DFT results

When Ag2GeTe2S (Cmc2_1, no. 36) is calculated with HSEsol, the unit cell volume (24 atoms) is 646.7 Å³ and the volume per atom is 26.94 Å³.
We ran PET-MAD-S 1.6 (machine-learned potential) on Ti3Ir2RhIn3 (P-62m, no. 189) and found that its unit cell volume (Z = 1) is 151.7 Å³.